BiInS2 [R-3m] by r2SCAN+rVV10 → absorption of a small sphere in water (400 to 700 nm) 19 μm²/μm³, absorption of a small sphere in water (700 to 1350 nm) 16 μm²/μm³